crystal & space group & case & functional & result \\
\hline
Ni$_{2}$Ga$_{2}$Sn & P$\bar{3}$m1 & (0001)-plane biaxial strain: -4.5% & HSE03 & density of states within about 0.2 eV of the Fermi level 0.234 states/eV per atom; energy relative to the unstrained cell 46.36 meV/atom; mean in-plane stress, positive in tension -10.27 GPa \\
1T-vanadium disulfide & - & at 6 GPa & DFT-LDA & density of states within about 0.2 eV of the Fermi level 0.633 states/eV per atom; mean Fermi velocity 3.719 10⁵ m/s \\